Within DFT-r2SCAN, K2W(O2)4 (R-3c, No. 167) is found to have a mean K Bader volume of 19.5 Å^3, a mean W Bader volume of 8.5 Å^3 and a mean O Bader volume of 14.5 Å^3. Within DFT-HSE06, Ta2NbSe2S4 (Cm, No. 8) is found to have a calculated electronic band gap of 0.40 eV. Within EAM (force field), Co3Ni2 (R-3m, No. 166) is found to have a volume per atom of 11.1 Å³ per atom. Within a search for hops corrected in HSE06 (with a learned potential, which alone relaxed some or all structures), Y2Ti3O9 (Pnma, No. 62) (ion: Cu, by: interstitial, directions: 1) is found to have an Em (Cu_i, lowest-barrier path, HSE06) of 0.416 eV. Within DFT-PBEsol, wurtzite zinc selenide (P63mc, No. 186) (-0.5% uniaxial strain along [11-20]) is found to have a minimum optical phonon frequency ω_min at the Γ point (imaginary modes negative) of 54.74 cm⁻¹. Within r²SCAN+rVV10, a (1 1 0) slab of Al2CS (I-42d, No. 122) is found to have a surface energy σ of 1.79 J m⁻². Within r²SCAN+rVV10, Se68P12Ge11As9 glass (remark: a learned potential made the glass; this method failed its lab check; its conductivities tend to be low) is found to have an AF thermal conductivity at room temperature of 0.147 W m⁻¹ K⁻¹ and a heat diffusivity at room temperature of 0.112 mm²/s. SnO2-ZnO-In2O3-GeO2 glass (molar ratio 33.7:33.7:16.3:16.3) was studied in r²SCAN+rVV10 (remark: a learned potential made the glass), where its harmonic cV at 500 K equals 0.476 kJ/(kg K) and its harmonic cV at 600 K equals 0.491 kJ/(kg K).